First-principles data

Compound  Space group  Method  Remark  Total spin moment per formula unit [μB]
intermetallic K2AgAu2  Immm  DFT (PBEsol)  -  0.00
vanadium(IV) chloride (VCl4)  P-1  r²SCAN+U+rVV10  -  1.0
Sc6Fe2Tl  Immm  r2SCAN meta-GGA  -  1.07
calcium ruthenium oxide Ca3RuO6  C2/m  GAM  another spin order may be lower  2.0